Simulation summary

crystal, space group, case, method, relaxation energy (hole capture at charge -2) [eV], mean phonon energy (hole capture at charge -2) [meV], lower bound on the Huang Rhys factor (hole capture at charge -2), classical barrier to nonradiative capture (hole capture at charge -2) [eV], emission peak if radiative (hole capture at charge -2) [eV]
Ga2TeS2, I41md, interstitial S, r2SCAN+rVV10 with HSE06 band edges, 0.34, 22, 15.1, 2.99, 2.00